Formula; Space group; System; lab value; Method; Remark; Result
tetragonal Cd5OS4 (100) surface; I-4m2; -; -; r²SCAN+rVV10; -; "surface χ (semilocal DFT) 5.09 eV; surface IE (semilocal DFT) 6.26 eV"
V2O5; C2/m; -; -; r²SCAN+SOC; -; "valence-band spin-splitting energy 0.00 meV; linear-in-k valence-band spin-splitting parameter 0.00 eV Å; conduction-band spin splitting 0.00 meV; conduction band spin splitting parameter α_c 0.00 eV Å"
O0.6667Hf0.1667Si0.1667 glass; -; C substitutional on Si (C_Si), avg. over sites; -; HSE06; "this method failed its lab check; a learned potential made the glass"; "(0/2-) thermodynamic transition level above the valence band edge 4.51 eV; (0/2-) thermodynamic transition level below the conduction band edge 1.43 eV"
cubic TbTe(100)/6H SiC(10-10); -; -; -; r²SCAN+rVV10; -; shortest nearest-neighbor distance across the interface 2.35 Å
orthorhombic CsRbMgPb; Ama2; -; -; r²SCAN; -; "conduction-band density-of-states effective mass 0.13 m0; CB effective density of states at 300 K 1.2e+18 cm^-3; energy difference between the first and second conduction bands 0.24 eV; hole mass 2.0 m0; m_dh* 3.5 m0; N_V (300 K) 1.7e+20 cm^-3"
hexagonal BeO(0001)A covered by rhombohedral Te4O9(0001); -; -; -; r²SCAN+rVV10 with HSE06 band edges; -; "hole barrier from Te4O9 into BeO 0.62 eV; electron barrier from BeO into Te4O9 -5.35 eV"
Ba3HfSe5; C2/m; -; -; r²SCAN; -; theoretical smallest direct band-gap energy E_g,dir 1.31 eV
monoclinic LiGd2IrO6; P21/c; -; -; HSE06; -; theoretical smallest direct band-gap energy E_g,dir 1.24 eV
monoclinic Ba2Au2Bi3; C2/m; -; -; r²SCAN+rVV10; -; "ε_2^inter(0.5 eV) 40; ε_2^inter(0.75 eV) 37; ε_2^inter(1 eV) 29; ε_2^inter(1.25 eV) 28; ε_2^inter(1.5 eV) 28; ε_2^inter(2 eV) 19"
triclinic Ca4C3S; P1; -; -; r²SCAN; -; atomic volume 20.1 A^3/atom
rhombohedral CaPdCu2Ga4; R-3m; -; -; r²SCAN; -; "unscreened free-carrier plasma energy ħω_p 5.75 eV; minimum Drude plasma frequency over polarization directions 1.51 eV; lowest plasmon energy 13.54 eV; −ε_1/ε_2 at 633 nm 0.28; solar absorptivity of the opaque material 35 %; fraction of daylight transmitted by a 10-nm-thick film 33 %"
Li3Mg2RuO6; C2/m; -; -; r²SCAN; -; ΔE to next VB (same spin) 0.18 eV
tetragonal Mg30CoCrO32; P4/mmm; -; -; r²SCAN+U; -; "conduction-band density-of-states effective mass 9.1 m0; CB effective density of states at 300 K 6.9e+20 cm^-3; energy separation to the next conduction band of the same spin 0.08 eV; separation between the spin-up and spin-down conduction band minima 0.75 eV; m_dh* 23 m0; N_V (300 K) 2.9e+21 cm^-3"
trigonal Hg3HfSe2Cl6; P-3m1; -; Hg3HfSe2Cl6 (monoclinic): density 5.88 g/cm³ (calculated from X-ray cell); r²SCAN+rVV10; -; "energy above the convex hull 11 meV per atom; cohesive energy per atom 3.12 eV atom⁻¹; density ρ 5.61 g/cc; SOC-corrected formation energy -1.270 eV atom⁻¹"
monoclinic Sc5Mg5Ag2; C2/m; -; -; r²SCAN; -; DOS at the Fermi level 0.88 per eV per atom
tetragonal TiMo5Al2; P-4m2; Cd substitutional on Al (Cd_Al), sublattice concentration 1/8; -; PBEsol; -; N(E) within ~0.4 eV of E_F 0.710 states/eV per atom